DFT results

Sc<sub>2</sub>RuIr (space group P4/mmm, tetragonal); PET-OMAD-S (machine-learned potential); absolute entropy at 298.15 K: 123.12 J/(mol K)
FeTi2Ga2 (space group P4/mbm), -3% biaxial strain in the (001) plane; PBEsol+DMFT; linear specific heat coefficient γ: 20.025 mJ/(mol K²)
scheelite-type SrMoO<sub>4</sub> (space group I4<sub>1</sub>/a, tetragonal); r2SCAN meta-GGA; vibrational contribution to the entropy at 50 K: 10.8 J/(mol K); vibrational contribution to the entropy at 100 K: 39.0 J/(mol K); vibrational contribution to the entropy at 200 K: 93.0 J/(mol K); vibrational contribution to the entropy at 298 K: 135.0 J/(mol K); vibrational contribution to the entropy at 600 K: 223.8 J/(mol K); vibrational contribution to the entropy at 1000 K: 295.8 J/(mol K) [measured: standard entropy = 128.9 J/(mol K) (tetragonal, 298 K)]
Nb<sub>6</sub>CN<sub>5</sub> (space group Amm2, orthorhombic); PBEsol+DMFT; linear specific heat coefficient γ: 4.84 mJ/(mol K²)